formula, space group, case, functional, remark, result
ZnYGe, P6₃/mmc, holes, r2SCAN + SOC, "The undoped crystal's own electrons and holes change the coefficient by 10 μV/K or more up to 10²¹ per cm³ at 300 K, up to 10²¹ at 600 K and up to 10²¹ at 900 K, and the second set's often at heavier doping and lower temperature too. Those values, of which some even have their sign reversed, hang on the overlap, and on giving electrons and holes the same relaxation time. r2SCAN can close a real gap. HSE06 gives these bands no gap", Seebeck coefficient at 300 K (doping 1e+20 per cm³) -8 μV/K; Seebeck coefficient at 300 K (doping 1e+21 per cm³) -7 μV/K
HgRb₂O₂, I4/mmm, n-type carriers, r2SCAN + SOC, -, Seebeck coefficient at 300 K (doping 1e+18 per cm³) -634 μV/K; Seebeck coefficient at 300 K (doping 1e+19 per cm³) -436 μV/K; Seebeck coefficient at 300 K (doping 1e+20 per cm³) -244 μV/K; Seebeck coefficient at 300 K (doping 1e+21 per cm³) -82 μV/K
X1-Y₂SiO₅, -, n-type carriers, HSE06 + SOC, -, Seebeck coefficient at 300 K (doping 1e+18 per cm³) -482 μV/K; Seebeck coefficient at 300 K (doping 1e+19 per cm³) -287 μV/K; Seebeck coefficient at 300 K (doping 1e+20 per cm³) -124 μV/K; Seebeck coefficient at 300 K (doping 1e+21 per cm³) -55 μV/K
Ca₃BN₃, P4/mmm, holes, HSE06 + SOC, -, Seebeck coefficient at 300 K (doping 1e+18 per cm³) 594 μV/K; Seebeck coefficient at 300 K (doping 1e+19 per cm³) 397 μV/K; Seebeck coefficient at 300 K (doping 1e+20 per cm³) 203 μV/K; Seebeck coefficient at 300 K (doping 1e+21 per cm³) 41 μV/K
MoLaN₃, R3c, n-type carriers, r2SCAN + SOC, "The undoped crystal's own electrons and holes change the coefficient by 10 μV/K or more up to 10¹⁸ per cm³ at 900 K, and the second set's often at heavier doping and lower temperature too. Those values hang on the gap, and on giving electrons and holes the same relaxation time. r2SCAN usually makes a gap too narrow. HSE06 gives these bands a gap of 1.91 eV", Seebeck coefficient at 300 K (doping 1e+18 per cm³) -635 μV/K; Seebeck coefficient at 300 K (doping 1e+19 per cm³) -437 μV/K; Seebeck coefficient at 300 K (doping 1e+20 per cm³) -245 μV/K; Seebeck coefficient at 300 K (doping 1e+21 per cm³) -91 μV/K
Be₂MgTe₃, Cc, n-type carriers, HSE06 + SOC, -, Seebeck coefficient at 300 K (doping 1e+18 per cm³) -372 μV/K; Seebeck coefficient at 300 K (doping 1e+19 per cm³) -186 μV/K; Seebeck coefficient at 300 K (doping 1e+20 per cm³) -80 μV/K; Seebeck coefficient at 300 K (doping 1e+21 per cm³) -27 μV/K
Sr₃P₄, Fdd2, n-type carriers, r2SCAN + SOC, "The undoped crystal's own electrons and holes change the coefficient by 10 μV/K or more up to 10¹⁸ per cm³ at 900 K, and the second set's often at heavier doping and lower temperature too. Those values hang on the gap, and on giving electrons and holes the same relaxation time. r2SCAN usually makes a gap too narrow. HSE06 gives these bands a gap of 1.49 eV", Seebeck coefficient at 300 K (doping 1e+18 per cm³) -506 μV/K; Seebeck coefficient at 300 K (doping 1e+19 per cm³) -312 μV/K; Seebeck coefficient at 300 K (doping 1e+20 per cm³) -154 μV/K; Seebeck coefficient at 300 K (doping 1e+21 per cm³) -52 μV/K
AsOF, Cc, holes, r2SCAN + SOC, -, Seebeck coefficient at 300 K (doping 1e+18 per cm³) 665 μV/K; Seebeck coefficient at 300 K (doping 1e+19 per cm³) 467 μV/K; Seebeck coefficient at 300 K (doping 1e+20 per cm³) 270 μV/K; Seebeck coefficient at 300 K (doping 1e+21 per cm³) 87 μV/K